Computed values

Compound & Space group & Functional & Remark & E_form [eV/atom] & lab value \\
\hline
LaIr2GeSi & I4mm, no. 107 & r²SCAN & - & -1.0 & - \\
La4Sn5Ge2 & P2/m, no. 10 & r²SCAN & - & -0.8 & - \\
TiW & Cmmm, no. 65 & r²SCAN & - & 0.0 & - \\
bct Sn & I4/mmm, no. 139 & r²SCAN & - & 0.2 & formation enthalpy -0.5 kcal/mol (II) \\
Re3Pd5 & Cmmm & GGA-PBEsol & - & 0.2 & - \\
Ag5PS4Br2 & Amm2, no. 38 & r²SCAN & - & -0.3 & - \\
KPdPSe4 & I4/mcm, no. 140 & r²SCAN+rVV10 & - & -0.6 & - \\
Ba3Ru4O16 & P-4, no. 81 & r²SCAN & - & -1.6 & - \\
Ti4In5Al & P4/m, no. 83 & r²SCAN & - & -0.2 & - \\
CdSn3GeTe4Se & P3m1, no. 156 & r²SCANh & - & -0.3 & - \\
MgCu3B & Amm2, no. 38 & TM & - & 0.2 & - \\
La2RhIrGe4 & Amm2 & r²SCAN & - & -0.9 & - \\
Y3Fe2Ge7 & Cmmm, no. 65 & r²SCAN & - & -0.5 & - \\
MnPS3 & P2_1/c, no. 14 & r²SCAN & - & -0.6 & - \\
Ir8Li3HgGe4 & I4/mmm & optB88-vdW & doubtful: it includes the strain energy of another functional's geometry & 0.0 & - \\
Mn10PbSi & C2/m & BEEF-vdW & doubtful: it includes the strain energy of another functional's geometry & 0.3 & - \\
Sc2Ti3Si4 & Pnma, no. 62 & r²SCAN & - & -0.9 & - \\
Hf3Ti2Pt3 & P6_3/mcm, no. 193 & r²SCAN & - & -1.0 & - \\
Sn(OH)Br & P2_12_12_1, no. 19 & r²SCAN+rVV10 & - & -1.1 & - \\
Na4Y2ScInTe8 & C2/m, no. 12 & r²SCAN & - & -1.3 & - \\
Ba2Cu3AgAs4 & P-4m2, no. 115 & r²SCAN & - & -0.6 & - \\
Ir2Zn11 & I-43m, no. 217 & revTPSS & - & -0.2 & - \\
Li2ZrGeSe4 & P2/m & r²SCAN & - & -1.2 & - \\
LiZn4As3 & R-3m & PET-OMAD-S (machine-learned potential) & - & -0.2 & - \\